AFQMC on the volume (with the RPA's size correction) gives Al₂Se₂Te (space group I4₁md, No. 109) a bulk modulus by AFQMC of 27.2 GPa, a volume by AFQMC of 28.19 Å³ per atom and a correction by AFQMC to the volume of -2.6 %.